Computed values

Calculations on monoclinic CoO₅PuSr (#15) with r²SCAN+U yield an energy above hull (E_hull) of 135 meV atom⁻¹ and a D_calc of 6.42 g/cc.
Calculations on triclinic C₂₀H₂₈S₄ (#2) with r²SCAN+rVV10 yield an energy above hull (E_hull) of 110 meV atom⁻¹, a cohesion energy of 4.52 eV/atom and a D_calc of 1.38 g/cc.
Calculations on MgHgCl4 (C2/m) with r²SCAN+rVV10 yield an energy above hull (E_hull) of 31 meV atom⁻¹, a cohesion energy of 2.81 eV/atom, a D_calc of 4.25 g/cc and a SOC-corrected formation energy of -1.500 eV/atom.
Calculations on orthorhombic zinc(II) fluoride (#64) with r²SCAN+rVV10 yield an energy above hull (E_hull) of 101 meV atom⁻¹, a cohesion energy of 3.67 eV/atom and a D_calc of 4.81 g/cc. Experimentally, ZnF2 (P42/mnm) has a cohesive energy of 3.539 eV per atom. Experimentally, ZnF2 (tetragonal, P42/mnm) has a density of 4.9 g/cm³.
With DFT (r2SCAN), we obtain for tetragonal CuLa₂LiO₂Te₂ (#115) an energy above hull (E_hull) of 0.0 meV atom⁻¹, a cohesion energy of 5.25 eV/atom, a D_calc of 6.31 g/cc and a SOC-corrected formation energy of -2.297 eV/atom.
With r²SCAN+rVV10, we obtain for Cs2PbYbCl6 (Fm-3m) an energy above hull (E_hull) of 26 meV atom⁻¹, a cohesion energy of 3.69 eV/atom, a D_calc of 4.28 g/cc and a SOC-corrected formation energy of -2.175 eV/atom.
With r²SCAN+rVV10, we obtain for triclinic C₁₅H₁₁N₅O (#2) an energy above hull (E_hull) of 336 meV atom⁻¹, a cohesion energy of 5.17 eV/atom and a D_calc of 1.51 g/cc.
With r²SCAN+U, we obtain for α-MnMoO4-type chromium(III) vanadate (#12) an energy above hull (E_hull) of 12 meV atom⁻¹ and a D_calc of 3.93 g/cc.
With r²SCAN+rVV10, we obtain for rhombohedral ordered TlI₀.₅Cl₀.₅ (#160) an energy above hull (E_hull) of 46 meV atom⁻¹, a cohesion energy of 2.79 eV/atom, a D_calc of 6.47 g/cc and a SOC-corrected formation energy of -0.838 eV/atom.
With r²SCAN+rVV10, we obtain for monoclinic Ac₂PuRb₃Se₆ (#12) an energy above hull (E_hull) of 7 meV atom⁻¹, a cohesion energy of 4.50 eV/atom, a D_calc of 5.72 g/cc and a SOC-corrected formation energy of -1.986 eV/atom.
With DFT (r2SCAN), we obtain for monoclinic ClF₄Na₅ (#12) an energy above hull (E_hull) of 58 meV atom⁻¹, a cohesion energy of 3.74 eV/atom and a D_calc of 2.62 g/cc.
With DFT (r2SCAN), we obtain for tetragonal F₈K₃Np (#139) an energy above hull (E_hull) of 0.0 meV atom⁻¹, a cohesion energy of 4.57 eV/atom, a D_calc of 4.13 g/cc and a SOC-corrected formation energy of -3.425 eV/atom.
Calculations on rhombohedral Ce₃N₄ (#166) with DFT (r2SCAN) yield an energy above hull (E_hull) of 0.0 meV atom⁻¹, a cohesion energy of 6.02 eV/atom and a D_calc of 7.36 g/cc.
With r²SCAN+U, we obtain for monoclinic Mn₃O₈Pa₂ (#12) an energy above hull (E_hull) of 92 meV atom⁻¹, a D_calc of 7.24 g/cc and a SOC-corrected formation energy of -2.999 eV/atom.
Calculations on Ca2GdRuO6 (Pc) with DFT (r2SCAN) yield an energy above hull (E_hull) of 0.0 meV atom⁻¹, a cohesion energy of 5.85 eV/atom and a D_calc of 5.65 g/cc.
With r²SCAN+rVV10, we obtain for triclinic AlI₄ (#2) an energy above hull (E_hull) of 24 meV atom⁻¹, a cohesion energy of 2.48 eV/atom, a D_calc of 4.13 g/cc and a SOC-corrected formation energy of -0.550 eV/atom.